Simulation summary

r²SCAN+U run on TiBO₃ (space group C2/c) finished: effective mass of electrons = 4.20 m_0
r2SCAN meta-GGA run on Na₂BiInS₄ (space group P2/m) finished: effective mass of electrons = 0.31 m_0
GGA-PBEsol run on Cs₂CaMn₂Te₄ (space group C2/m), (010) plane strained biaxially by +1.6% (remark: doubtful) finished: effective mass of electrons = 3.62 m_0
r²SCAN+D3(BJ) run on Al₄Si₄As₃P (space group Cm) (remark: doubtful) finished: effective mass of electrons = 0.34 m_0
rMS-RPBEl run on AgCuAl₂O₄ (space group P6̄m2) finished: effective mass of electrons = 0.68 m_0
r²SCAN+rVV10 run on Ba₃AsP (space group Cmmm) finished: effective mass of electrons = 0.35 m_0
rVV10 run on C₄H₉N₅ (space group C2/c) finished: effective mass of electrons = 3.96 m_0
DFT-LDA run on Al2SeSBr2 (space group P-1) (remark: doubtful: it relaxed to a cell whose proportions differ from the given one's by over 8%) finished: effective mass of electrons = 0.44 m_0
GGA-PBEsol run on PbLa₂Nb₂O₉ (space group I4/mmm) finished: effective mass of electrons = 0.43 m_0
GGA-PBEsol run on LiZrIrGe (space group F4̄3m) finished: effective mass of electrons = 0.47 m_0
r2SCAN meta-GGA run on CaSeO₄ (space group Cmcm) finished: effective mass of electrons = 0.61 m_0
r²SCAN+rVV10 run on MnTl₂SnPo₄ (space group I4̄2m) finished: effective mass of electrons = 0.20 m_0